MgRh2Se4 (#227) | r2SCAN | formation energy -0.75 eV/atom
GeTi (#198) | rev-vdW-DF2 (remark: doubtful: it includes the strain energy of another functional's geometry) | formation energy -0.49 eV/atom